DFT results

DFT-r2SCAN run on tetragonal WTiInN2 (P4/nmm) finished: calculated density = 8.95 g cm⁻³, E_coh per atom = 5.83 eV atom⁻¹, DOS at the Fermi level = 0.33 per eV per atom
r²SCAN+D3(BJ) run on trigonal Ag3PO4 (P-3m1) finished: calculated density = 6.414 g cm⁻³, average nearest-neighbour interatomic distance = 1.815 Å, a = 6.821 Å, ⟨dNN⟩ (Ag site, 2-fold coordination) = 2.267 Å [measured: Ag3PO4 (cubic, P-43n): density 6.37 g/cm³ (298 K)]
DFT-r2SCAN run on V6W3Mo (P21/m), no spin finished: calculated density = 11.16 g cm⁻³, E_coh per atom = 5.83 eV atom⁻¹, DOS at the Fermi level = 1.097 per eV per atom
r²SCAN+rVV10 run on amorphous Zr0.54Hf0.27Ti0.19O2 (remark: a learned potential made the glass) finished: mass density (ρ) = 6.28 g cm⁻³
DFT-r2SCAN run on double perovskite RuGdSr2O6 finished: calculated density = 6.30 g cm⁻³, formation energy with respect to competing phases = -15 meV atom⁻¹, E_coh per atom = 5.77 eV atom⁻¹
r²SCAN+rVV10 run on Cs3Y6Sb2AsTe6 (P-31m) finished: calculated density = 5.34 g cm⁻³, formation energy with respect to competing phases = 24 meV atom⁻¹, E_coh per atom = 4.50 eV atom⁻¹
DFT-r2SCAN run on orthorhombic Zr4BN (Imma) finished: calculated density = 6.12 g cm⁻³, formation energy with respect to competing phases = 51 meV atom⁻¹, E_coh per atom = 6.53 eV atom⁻¹, DOS at the Fermi level = 0.34 per eV per atom
DFT-r2SCAN run on K2NiF4-type ZrBa2O4 finished: calculated density = 6.02 g cm⁻³, formation energy with respect to competing phases = -9 meV atom⁻¹, E_coh per atom = 6.40 eV atom⁻¹
r²SCAN+rVV10 run on amorphous Nb39Si37Ge24 oxide (remark: a learned potential made the glass) finished: mass density (ρ) = 3.245 g cm⁻³, tensile modulus = 54.511 GPa, mean cation coordination number = 4.503, mean nearest-neighbour bond distance = 1.788 Å, per-atom formation energy = -2.605 eV atom⁻¹
DFT-r2SCAN run on Ca2Ru2O7 (Fd-3m) finished: calculated density = 4.94 g cm⁻³, formation energy with respect to competing phases = 9 meV atom⁻¹, E_coh per atom = 5.31 eV atom⁻¹
r²SCAN+U run on cubic Ir2CoO4 (Fd-3m) finished: calculated density = 10.43 g cm⁻³, formation energy with respect to competing phases = 228 meV atom⁻¹
r²SCAN+rVV10 run on Yb4Bi3 (I-43d) finished: calculated density = 10.5 g cm⁻³
DFT-r2SCAN run on Li2PdSi (R-3m) finished: calculated density = 4.66 g cm⁻³, formation energy with respect to competing phases = 38 meV atom⁻¹, E_coh per atom = 3.49 eV atom⁻¹, DOS at the Fermi level = 0.28 per eV per atom
r²SCAN+rVV10 run on tetragonal Bi2O3 (P-421c) finished: calculated density = 9.25 g cm⁻³, formation energy with respect to competing phases = 13 meV atom⁻¹, E_coh per atom = 4.06 eV atom⁻¹ [measured: density 9.14 g/cm³ (β, tetragonal); Bi2O3 (P21/c): cohesive energy 1735.6 kJ/mol (298 K, enthalpy of atomisation at 298.15 K)]
DFT-r2SCAN run on tetragonal SnGa2BeP4 (P-42m) finished: calculated density = 4.03 g cm⁻³, E_coh per atom = 3.69 eV atom⁻¹
DFT-r2SCAN run on trigonal AgPt2 (P-3m1) finished: calculated density = 17.49 g cm⁻³, formation energy with respect to competing phases = 33 meV atom⁻¹, E_coh per atom = 4.76 eV atom⁻¹, DOS at the Fermi level = 0.94 per eV per atom